- Co6NiTi in No. 123, P4/mmm order with 33% unlike pairs: N12 net magnetization 1.0 Bohr magnetons per atom
- B2 PdMn, -2.4% biaxial strain in the (001) plane: OFR2 (remark: not the ground state) net magnetization 2.2 Bohr magnetons per atom